First-principles data

MoCo₃Ge₄ (R3) by DFT-PBEsol -> unit cell volume (hexagonal axes, Z = 3) 312.5 Å³
SrSnZnSb₂ (Cmc2₁) by DFT-r2SCAN (remark: doubtful: it relaxed to a cell whose proportions differ from the given one's by over 8%) -> unit cell volume (Z = 4) 597.7 Å³
Mg₃Y₂Au₂ (Cmmm) by HISS+SOC -> unit cell volume 338.1 Å³, number of formula units Z 2
VNb7 (P4/mmm) by DFT-r2SCAN -> volume of the unit cell 139.8 Å³, number of atoms in the cell 8, volume per atom 17.47 Å³